r2SCAN predicts that AuInBi (space group No. 129) (at the lattice parameters of AuInSb) has a calculated bandgap energy of 0.00 eV. Measurements on BaF2 (Fm-3m) find a static permittivity of 7.33 (fluorite, single crystal, at 1 MHz). PBE gives cubic BaF2 (space group No. 225) an εs of 9.1. When unstrained CdGa2Se4 (I-4) is measured, the band gap is 2.43 eV (single crystal, photoelectric measurements). PBE0@PBE predicts that defect chalcopyrite CdGa2Se4 (at the lattice parameters of CdAl2Se4) has a calculated bandgap energy of 2.97 eV. r2SCAN predicts that PbSi2O6 (space group C2) has a theoretical density of 4.66 g/cm³, a formation energy ΔEcp relative to the most competing phases of 144 meV atom⁻¹ and an E_coh per atom of 5.44 eV per atom. PBEsol predicts that ZrTaGe2 (space group No. 166) has a ρ0λ averaged over transport directions of 14.75 10⁻¹⁶ Ω m², a ρλ perpendicular to the c-axis of 14.98 10⁻¹⁶ Ω m², a ρ × λ parallel to the c axis of 14.31 10⁻¹⁶ Ω m², a Voigt-Reuss-Hill Poisson ratio ν_VRH of 0.312, a longitudinal wave speed cL in a polycrystal of 4.873 km/s and a speed of sound (shear waves, polycrystal) of 2.545 km/s. r2SCAN, for the best-conducting or the mean polarisation gives AcBiTe (space group No. 129) an Epl of the lowest plasmon mode (best-conducting or average polarization) of 2.06 eV. r2SCAN gives CaZn2Ge2 (space group No. 139) a theoretical density of 5.47 g/cm³, a formation energy ΔEcp relative to the most competing phases of 18 meV atom⁻¹, an E_coh per atom of 2.93 eV per atom and an electronic density of states at the Fermi level N(EF) of 0.21 per eV per atom. LDA (VWN) gives hexagonal close-packed Re (pressurized to 2 GPa) an electronic DOS in a window of about ±0.2 eV centered on the Fermi energy of 0.849 states/eV per atom and a ⟨vF⟩ of 5.631 10⁵ m/s. scattering in proportion to the density of states in r2SCAN with spin-orbit coupling predicts that CsK2As (space group No. 225) (temperature: 600, doping: 21) has a Seebeck coefficient at 600 K and an electron concentration of 10²¹ cm⁻³ with a scattering rate proportional to the density of states of -24 μV/K and a thermoelectric power for 10²¹ holes/cm³ at 600 K assuming a relaxation time inversely proportional to the density of states of 146 μV/K. Experimentally, PdCl2 (phase not stated) has a density of 4 g/cm³ (291 K) and a cohesive energy of 2.83 eV per atom (heats of formation). r2SCAN+rVV10 gives PdCl2 (space group No. 8) a theoretical density of 4.43 g/cm³, a formation energy ΔEcp relative to the most competing phases of 77 meV atom⁻¹ and an E_coh per atom of 2.99 eV per atom. Boltzmann equation in PET-MAD, on a structure that the potential relaxed and DFT didn't predicts that ZnThN2 (space group No. 194) (temperature: 300) has a ratio of coherences' conductivity κC to total lattice thermal conductivity at room temperature (Boltzmann equation, machine-learned force field) of 1 %, a 4ph share of the total scattering rate of heat-carrying phonons at room temperature (phonon BTE with an ML potential) of 6 % and a mean free path above which phonons carry half of the heat at room temperature (Boltzmann transport, machine-learned potential) of 80.4 nm. When unstrained ZnS (α, cubic, F-43m) is measured, the density is 4.09 g/cm³ (293 K). PBEsol gives zinc-blende ZnS (space group F-43m) (-1.5% biaxial strain in the (001) plane) a theoretical density of 4.277 g/cm³, a ⟨dNN⟩ of 2.308 Å, a minimum first-shell distance around S of 2.308 Å and a distance from sulfur to the furthest atom in its first coordination sphere of 2.308 Å. PBEsol predicts that Ga4SbP3 (space group P-43m) has an atomic volume of 22.0 Å^3/atom. r2SCAN predicts that EuPt5 (space group No. 191) has a largest local moment of 6.63 μ_B, a magnetic polarization J of 0.00 T, a spin polarization ratio at the Fermi energy (absolute value) of 0.0 % and an energy gain of the FM state over the most stable alternative spin configuration of -3 meV per magnetic atom. Experimentally, KN3 (I4/mcm) has a density of 2.04 g/cm³ (293 K). r2SCAN+rVV10 gives tetragonal KN3 (space group No. 140) a theoretical density of 2.13 g/cm³ and an E_coh per atom of 4.07 eV per atom. r2SCAN+rVV10 gives ScAuSi (space group F-43m) a net magnetic moment μ of 0.00 Bohr magnetons per atom.